Sn3CGe2 in I-4m2, no. 119 by r²SCAN+rVV10 => unit cell volume 286.6 Å³, number of atoms in the cell 12
Sn6B3O9BrCl2 in R3 by HSE06 => volume of the unit cell (hexagonal axes) 1192 Å³, number of formula units Z 3